First-principles data

CoTi (P4/mmm, no. 123) / PBEsol+DMFT / γ 10.972 mJ/(mol K²)